Computed values

formula; symmetry; theory; result
rubidium germanium chloride; R3c; r2SCAN+rVV10; "density 2.97 g/cm³; cohesive energy 3.31 eV/atom"
ThBeSi; P63/mmc; r2SCAN+rVV10; "density 7.86 g/cm³; energy above competing phases -123 meV/atom; cohesive energy 5.71 eV/atom; states at Fermi level 0.18 per eV per atom"